DFT results

Within AFQMC, mercury(II) cyanamide (R-3m, rhombohedral) is found to have a cohesive energy of 3.903 eV/atom.